Computed values

crystal & space group & case & functional & result \\
\hline
SnGe6Se8 & R-3, rhombohedral & - & r2SCAN+rVV10 & C11 86.2 GPa; C12 18.3 GPa; C13 11.0 GPa; C33 27.0 GPa; C44 5.8 GPa; C14 -0.7 GPa \\
Zn3GeTe2F6 & C2 & - & r²SCAN & electron–LO-phonon coupling constant αe 1.28; polaron binding energy for electrons 39 meV; polaron-renormalized electron effective mass 0.27 mₑ; dimensionless Fröhlich hole–phonon coupling constant 2.34; polaron binding energy for holes 74 meV \\
CuAu-I ordered In0.5Ga0.5As & - & carbon–carbon defect pair (C_As–C_As), an ordered alloy & r²SCAN & metastable charge-state transition level (+2/+1) referenced to the VBM 0.31 eV \\
Ga2AlN2P & P63mc & -3% uniaxial strain along [1-100] & r2SCAN+rVV10 & calculated band gap 0.00 eV \\